ScAgIn (space group P6̄m2) / r2SCAN / E_above_hull 21 meV per atom / cohesive energy per atom 3.49 eV/atom / DOS at the Fermi level 0.59 per eV per atom / unrenormalized Sommerfeld coefficient γ0 4.20 mJ/(mol K²) / density ρ 7.11 g/cc
SrAgGa2Ge (space group Imm2) / r2SCAN / E_above_hull 5 meV per atom / cohesive energy per atom 3.26 eV/atom / DOS at the Fermi level 0.23 per eV per atom / unrenormalized Sommerfeld coefficient γ0 2.75 mJ/(mol K²) / density ρ 6.38 g/cc
Cs₂CaHgF₆ (space group Fm3̄m) / a learned potential, quasi-harmonic to first order, at constant pressure, on a structure that the potential relaxed and DFT didn't / molar heat capacity Cp at 300 K using a machine-learning force field 234 J/(mol K)
GdCoGa₅ (space group P4/mmm) / r2SCAN / E_above_hull 0.0 meV per atom / cohesive energy per atom 3.71 eV/atom / DOS at the Fermi level 0.27 per eV per atom / unrenormalized Sommerfeld coefficient γ0 4.41 mJ/(mol K²) / density ρ 7.83 g/cc
ErBi2O4I (space group P4/mmm) / r2SCAN / CV at 50 K 56.0 J/(mol K) / CV at 100 K 99.2 J/(mol K) / CV at 200 K 148.8 J/(mol K) / CV at 298 K 172.0 J/(mol K) / CV at 600 K 191.2 J/(mol K) / CV at 1000 K 196.8 J/(mol K)
full-Heusler ZrCo2Ga (space group Fm-3m) / PBEsol+DMFT / linear specific heat coefficient γ 24.020 mJ/(mol K²)
Zr5Pd (space group Cmmm) / r2SCAN / E_above_hull 84 meV per atom / cohesive energy per atom 5.59 eV/atom / DOS at the Fermi level 1.09 per eV per atom / unrenormalized Sommerfeld coefficient γ0 15.36 mJ/(mol K²) / density ρ 7.27 g/cc
Pr₂SnS₅ (space group Pbam) / r2SCAN / CV at 50 K 51.2 J/(mol K) / CV at 100 K 115.2 J/(mol K) / CV at 200 K 168.8 J/(mol K) / CV at 298 K 184.8 J/(mol K) / CV at 600 K 196.0 J/(mol K) / CV at 1000 K 198.4 J/(mol K)